First-principles data

Within r2SCAN meta-GGA, a self-trapped electron in CaMgB14 (Imma) (remark: no self-trapped carrier was found) is found to have a self-trapping energy E_ST of 0.00 eV.

A self-trapped hole in HgP2 (P43212) was studied in r2SCAN meta-GGA (remark: no self-trapped carrier was found), where its self-trapping energy E_ST equals 0.00 eV.

A self-trapped hole in CuP2Se (Pbca) was studied in r2SCAN+rVV10 (remark: no self-trapped carrier was found), where its self-trapping energy E_ST equals 0.00 eV.

Within r2SCAN+rVV10, a self-trapped hole in ordered Mg0.5Cd0.5Te (Cm) (remark: no self-trapped carrier was found) is found to have a self-trapping energy E_ST of 0.00 eV.

Within r2SCAN+rVV10, a self-trapped electron in trigonal Se (P3121) (remark: no self-trapped carrier was found) is found to have a self-trapping energy E_ST of 0.00 eV.

Within r2SCAN meta-GGA, a self-trapped hole in Ca2ZrTiSi2O10 (P-1) is found to have a self-trapping energy E_ST of 1.06 eV, an E_t − E_v of 2.57 eV, a structural distortion energy ΔE_dist of 1.51 eV and a hopping barrier of 0.52 eV.

A self-trapped hole in Bi2MgO6 (P42/mnm) was studied in r2SCAN meta-GGA (remark: no self-trapped carrier was found), where its self-trapping energy E_ST equals 0.00 eV.

A self-trapped electron in B12CaH12 (C2/c) was studied in r2SCAN meta-GGA (remark: no self-trapped carrier was found), where its self-trapping energy E_ST equals 0.00 eV.